Mg$_3$O$_4$Zn [No. 123] | PBEsol | volume of the unit cell (8 atoms) 75.68 Å³
Y4ZnS3 [R-3m] | r2SCAN | cell volume V (hexagonal axes) 529.9 Å³ | number of formula units Z 3 | volume per atom 22.08 Å³
Fr$_2$I$_6$NaTl [No. 225] | r2SCAN+rVV10 | volume of the unit cell 1769 Å³ | number of atoms in the cell 40
CGe$_3$Si$_4$ [No. 215] | PET-OMAD-S (machine-learned potential) | unit cell volume (Z = 1) 143.2 Å³ | volume per atom 17.91 Å³